Simulation summary

At the GGA-PBEsol level, trigonal Mg₆SSeTe₄ [P3m1, No. 156] shows a harmonic mean of the directional hole effective masses of 0.551 m_0.

According to r2SCAN meta-GGA, coldwellite (Pd₃Ag₂S) (remark: without LO-TO splitting) has an ω_max(Γ) of 396 cm-1.

Measurements on Fe5Si3 (Mn5Si3 type, P63/mcm) find an ordered moment of 1.05 μB (for Fe, one of two inequivalent Fe sites). At the HISS level, Fe5Si3 [Im-3m] shows a density of states within about 0.4 eV of the Fermi energy of 0.214 states/eV per atom, a spin polarisation near the Fermi level of 52.78 % and a largest single-site spin moment (m_max) of 3.362 μB.

At the HISS level, trigonal Ru₆PtNi₂ [P3̄m1, No. 164] (P = 6 GPa) shows a theoretical energy band gap of 0.0 eV.